DFT results

Calculations on NbMoWReSe8 (Pmm2) with r2SCAN yield a theoretical band gap of 0.0 eV.
Calculations on WPdPt6 (P4/mmm) with r2SCAN yield a field gradient's asymmetry (W) of 0.00, a field gradient Vzz (Pd) of -1.00 ×10²¹ V/m², a field gradient's asymmetry (Pd) of 0.00, a quadrupole coupling size (Pd) of 15.9 MHz and a highest NQR line (Pd) of 4.77 MHz.
With r2SCAN, we obtain for Ca2Ir3PtSn4 (P-4m2) a states at the Fermi level of 0.55 per eV per atom.
Calculations on Ti3Nb (I4/mmm) with r2SCAN yield an interband ε2 (3 eV) of 18 and an interband ε2 (5 eV) of 8.3.
Calculations on the (103) facet of ErMn2Si2 (I4/mmm) (top layer Mn, then Si) with r2SCAN (remark: 4f moments left out) yield a moment within spheres of topmost atoms (Mn) of 3.53 μB.
Calculations on WCr47C48 (P-62m) with r2SCAN yield a magnetic moment of 0.0 μB per atom.
With SevenNet-0 (machine-learned potential), we obtain for KReF6 (Fm-3m) an elastic constant C11 of 29.17 GPa, an elastic constant C12 of 10.66 GPa and an elastic constant C44 of 0.26 GPa.
With RPBE, we obtain for the (001) surface of Fe9Zn (P4/mmm) (slab: large) an adsorption energy of H by RPBE of -0.21 eV, an adsorption energy of N by RPBE of -1.07 eV and an adsorption energy of H less that of N by RPBE of 0.85 eV.